Computed values

Ca2STe (space group R3m, no. 160) | PET-OMAD-S (machine-learned potential) | volume of the unit cell (hexagonal axes) 430.1 Å³ | number of formula units Z 3
W3Mo (space group R-3m) | rSCAN | volume of the unit cell (hexagonal axes) 188.3 Å³ | number of atoms in the cell 12
SiGe (space group P-6m2, no. 187) | LAK | volume of the unit cell 88.61 Å³ | number of formula units Z 2 | volume per atom 22.15 Å³
barium iron tantalate (space group P4/mmm, no. 123) | MACE-MPA-0 (machine-learned potential) | volume of the unit cell 139.4 Å³ | number of atoms in the cell 10
Sr2ZrTiO6 (space group I4/m, no. 87) | GGA-PBEsol | volume of the unit cell 254.4 Å³ | number of atoms in the cell 20 | volume per atom 12.72 Å³
CSi7 (space group R3) | Tersoff (force field) | volume of the unit cell (hexagonal axes) 373.2 Å³ | number of atoms in the cell 24
Sc6CuTeSe (space group P-6) | PET-OMat-S (machine-learned potential) | volume of the unit cell (9 atoms) 189.4 Å³
HgCd4STe4 (space group R3m, no. 160) | HSE | volume of the unit cell (hexagonal axes) 997.7 Å³ | number of formula units Z 3
Ca4BiO(BO3)3 (space group Cm, no. 8) | r²SCAN | volume of the unit cell (Z = 2) 459.0 Å³
MgP2 (space group P41212) | r²SCAN | volume of the unit cell 553.7 Å³ | number of formula units Z 8
La2GeBr2 (space group R-3m, no. 166) | r²SCAN+D3(BJ) | volume of the unit cell (hexagonal axes, Z = 3) 501.3 Å³ | volume per atom 33.42 Å³
V6AlGe (space group Amm2, no. 38) | TM (remark: doubtful: the cell isn't fully relaxed) | volume of the unit cell 215.7 Å³ | number of formula units Z 2
silver tantalate (space group R-3c, no. 167) | PET-OMat-S (machine-learned potential) | volume of the unit cell (hexagonal axes) 372.8 Å³ | number of atoms in the cell 30 | volume per atom 12.43 Å³
Sc2GaO4 (space group R3m) | r²SCAN | volume of the unit cell (hexagonal axes) 1124 Å³ | number of formula units Z 12
BaPbSn2O6 (space group P4/mmm, no. 123) | r²SCAN+rVV10 | volume of the unit cell (Z = 1) 136.9 Å³
hexagonal diamond elemental tin (space group P63/mmc, no. 194) | GFN1-xTB (tight binding) | volume of the unit cell 138.1 Å³ | number of atoms in the cell 4
PbMo3S6 (space group P-6m2, no. 187) | r²SCAN+rVV10 | volume of the unit cell 196.3 Å³ | number of formula units Z 1 | volume per atom 19.63 Å³
ZrSiO4 (space group I41md) | SevenNet-0+D3(BJ) (machine-learned potential) | volume of the unit cell (24 atoms) 249.4 Å³
Ti8C3O3N (space group R-3m, no. 166) | r²SCAN | volume of the unit cell (hexagonal axes) 471.6 Å³ | number of atoms in the cell 45
Zr6FeTeS (space group P-6, no. 174) | MACE-MPA-0 (machine-learned potential) | volume of the unit cell 178.8 Å³ | number of formula units Z 1
Pd2CuSn (space group P4/mmm) | SevenNet-l3i5 (machine-learned potential) | volume of the unit cell (4 atoms) 63.49 Å³
ordered Ge0.25Si0.75 (space group P3m1, no. 156) | LDA | volume of the unit cell 81.20 Å³ | number of atoms in the cell 4
AgAl3 (space group P2/c, no. 13) | r²SCAN | volume of the unit cell 130.9 Å³ | number of formula units Z 2
K5ClF4 (space group R-3m) | r²SCAN | volume of the unit cell (hexagonal axes) 626.1 Å³ | number of formula units Z 3 | volume per atom 20.87 Å³